cubic PtCuGaAl in F-43m / r2SCAN meta-GGA / unit cell volume: 221.5 Å³ / number of formula units Z: 4
orthorhombic tin monosulfide (SnS) in Pmn21 / r2SCAN+rVV10 / unit cell volume (4 atoms): 106.4 Å³
cubic YPdP in F-43m / rSCAN / unit cell volume: 241.9 Å³ / number of atoms in the cell: 12 / volume per atom: 20.16 Å³
Ba3SrPd4Ag2 in C2 / r2SCAN meta-GGA / unit cell volume: 524.8 Å³ / number of formula units Z: 2
In3GaN4 in R-3m / MACE-MPA-0 (machine-learned potential) / unit cell volume (hexagonal axes): 291.4 Å³ / number of formula units Z: 3
rhombohedral PtAu in R-3m / DFT (PBEsol) / unit cell volume (hexagonal axes, 6 atoms): 96.56 Å³
orthorhombic CsCuO2 in Cmcm / r2SCAN+U / unit cell volume (Z = 4): 350.7 Å³
InAl4Sb5 in I-4 / DFT-LDA / unit cell volume: 593.2 Å³ / number of formula units Z: 2
orthorhombic LuPdGe in Imm2 / r2SCAN meta-GGA / unit cell volume (36 atoms): 665.6 Å³
CaB2Te4 in Cccm / HSE06 hybrid DFT / unit cell volume (Z = 4): 750.8 Å³
La5Ti5O17 in Pnnm / r2SCAN meta-GGA / unit cell volume (Z = 2): 681.5 Å³
rhombohedral Al2NP in R3m / PBE0 / unit cell volume (hexagonal axes, 24 atoms): 359.3 Å³
fcc nickel / SevenNet-l3i5 (machine-learned potential) / unit cell volume: 43.33 Å³ / number of atoms in the cell: 4
cubic tellurium (Te) in Pm-3m / DFT (PBE) / unit cell volume (1 atom): 32.80 Å³
rhombohedral HgCd3In5Ga3S16 in R3m / r2SCAN meta-GGA / unit cell volume (hexagonal axes): 1860 Å³ / number of atoms in the cell: 84
Si2CGe in P3m1 / DFT (PBEsol) / unit cell volume: 120.3 Å³ / number of atoms in the cell: 8